Simulation summary

compound & space group & case & theory & remark & result \\
\hline
Gd4Al4O11 & Pm & at 600 K & r2SCAN & - & median free path ℓ of the phonons that carry heat 30 nm; thermal-conductivity-weighted median phonon group velocity 3.1 km/s; median relaxation time of heat-carrying phonons 8.3 ps \\
Li$_{2}$Nb$_{4}$O$_{11}$ & C2/m, monoclinic & - & r2SCAN+rVV10 & - & density 4.03 g/cm^3 \\
Li$_{2}$AgNbS$_{4}$ & Pmn2$_{1}$, orthorhombic & - & r2SCAN shifted to the HSE06 gap & - & n(0) 2.41; ion-clamped dielectric constant 5.82; index of refraction n for 589 nm light 2.66; Δn (long-wavelength limit) 0.160; birefringence Δn at 589 nm 0.270; V-number 5.9 \\
ZnNiSnO4 & Imma & at 300 K & r2SCAN+U & - & phonon frequency below which 50% of the heat is carried for a grain size of 100 nm 89 1/cm; phonon frequency below which 90% of the heat is carried for a grain size of 100 nm 225 1/cm \\
langasite Ba$_{3}$Fe$_{3}$TaSi$_{2}$O$_{14}$ & - & - & r2SCAN+U & - & E$_{VBM}$ − E$_{VBM}$(opposite spin) 0.23 eV; width of the fully spin-polarized energy window above the CBM 0.10 eV \\
RhCo$_{3}$Pt & R3m, rhombohedral & (11$\bar{2}$0)-oriented surface, 3.9 Å thick layer & PBEsol & - & work function Φ 4.77 eV \\
KFePdF6 & P312 & - & r2SCAN+U shifted to the HSE06 gap & - & absorption threshold for vertical transitions at α = 1 μm⁻¹ 4.15 eV; computed absorption onset relative to the band gap 0.01 eV; absorption threshold for vertical transitions at α = 10 μm⁻¹ 4.23 eV; absorption coefficient at 589 nm from direct transitions 0.00 per μm; ideal solar cell efficiency η (thickness L = 0.5 μm, direct absorption) 0.0 % \\
CdRuF6 & R-3 & - & r2SCAN & - & electric field gradient V$_{zz}$ at F 14.9 ×10²¹ V/m²; quadrupole asymmetry parameter for fluorine 0.21 \\
AlGaS$_{2}$Te & Pmm2, orthorhombic & under +3% shear between [100] and [001] & SCAN0 & - & computed bandgap energy 4.07 eV \\
CsMo$_{3}$S$_{3}$ & P6$_{3}$/m, hexagonal & holes & r2SCAN + spin-orbit coupling & The undoped crystal's own electrons and holes change the coefficient by 10 μV/K or more up to 10²⁰ per cm³ at 300 K, up to 10²⁰ at 600 K and up to 10²⁰ at 900 K, and the second set's often at heavier doping and lower temperature too. Those values, of which some even have their sign reversed, hang on the gap, and on giving electrons and holes the same relaxation time. r2SCAN usually makes a gap too narrow. HSE06 gives these bands a gap of 0.02 eV & thermopower at 300 K for a doping level of 1e+18 cm⁻³ 0 μV K⁻¹; thermopower at 300 K for a doping level of 1e+19 cm⁻³ 4 μV K⁻¹ \\
Cu$_{2}$HgSnTeS$_{3}$ & Cm, monoclinic & - & r2SCAN & - & electric field gradient V$_{zz}$ at Te 38.1 ×10²¹ V/m²; quadrupole asymmetry parameter for tellurium 0.94 \\
RbYSe$_{2}$ & R$\bar{3}$m, rhombohedral & - & HSE06 & - & computed direct band gap 3.62 eV; computed band gap with SOC 2.62 eV; computed min. direct gap (incl. SOC) 3.51 eV \\
SrSb2 & P21/m & - & r2SCAN+rVV10 & - & average Sr Bader charge 1.38 e; average Sb Bader charge -0.69 e \\
CaScMg$_{6}$ & P4/mmm, tetragonal & - & r2SCAN & - & electric field gradient V$_{zz}$ at Ca 0.51 ×10²¹ V/m²; quadrupole asymmetry parameter for calcium 0.00; magnitude of the Ca quadrupole coupling constant 0.501 MHz; highest pure quadrupole resonance frequency of calcium 0.107 MHz; electric field gradient V$_{zz}$ at Sc -0.45 ×10²¹ V/m²; quadrupole asymmetry parameter for scandium 0.00 \\
Ti$_{6}$NbCo$_{5}$ & Immm, orthorhombic & - & r2SCAN & - & g(E$_{F}$) 0.48 per eV per atom \\
Ba$_{3}$La$_{3}$MgSe$_{8}$ & R$\bar{3}$m, rhombohedral & - & r2SCAN+rVV10 & - & reflectance (λ = 450 nm) 21 %; reflectance (λ = 550 nm) 16 %; reflectance (λ = 633 nm) 15 %; reflectance (λ = 650 nm) 15 % \\
Sn$_{3}$Se$_{4}$ & C2/m, monoclinic & (110)-oriented surface, 3.8 Å thick layer & LDA & - & conduction band minimum below the vacuum level 4.67 eV \\
Li$_{2}$CrF$_{6}$ & P2$_{1}$/c, monoclinic & 300 K & r2SCAN+U & - & phonon frequency below which 50% of the heat is carried for a grain size of 100 nm 84 1/cm; phonon frequency below which 90% of the heat is carried for a grain size of 100 nm 267 1/cm \\
Fe3PtAl4 & P4/mmm & - & r2SCAN & - & total spin magnetic moment with spin-orbit coupling 2.80 μB per formula unit \\
MgAlInS$_{2}$Te$_{2}$ & C2, monoclinic & - & PBEsol & - & formation energy from the elements -0.72 eV atom⁻¹ \\
Sr$_{2}$Pd$_{3}$AuSi$_{4}$ & P$\bar{4}$m2, tetragonal & - & r2SCAN & - & distance between nearest silicon atoms 2.46 angstrom; minimum Pd–Si interatomic distance 2.48 angstrom; minimum Au–Si interatomic distance 2.54 angstrom; minimum Sr–Pd interatomic distance 3.29 angstrom \\
Hf$_{3}$GeC & Cmcm, orthorhombic & keeping the Hf$_{3}$SiC lattice & r2SCAN & - & lowest zone-centre optic mode frequency (negative when imaginary) 95.09 1/cm \\
GeSi$_{2}$O$_{2}$ & C2, monoclinic & - & PET-MAD, harmonic, on a structure that the potential relaxed and DFT didn't & - & lowest Γ-point optical phonon frequency from a machine-learned potential (negative if imaginary) -60 1/cm; highest Γ-point phonon frequency without LO-TO splitting (machine-learning potential) 1201 1/cm; minimum phonon frequency over cell-doubling q-points with a machine-learned interatomic potential (negative values denote imaginary frequencies) -60 1/cm; frequency of the most unstable phonon mode with a machine-learned interatomic potential (negative, or 0 if all modes are stable) -60 1/cm; MLIP maximum phonon frequency 1201 1/cm \\
cubic BaZrO$_{3}$(100)/cubic BaF$_{2}$(110), lattice match 2 & - & - & r2SCAN+rVV10 & - & work of separation 1.40 J/m^2; shortest interatomic distance across the interface 2.11 angstrom; interface dipole 0.499 eV \\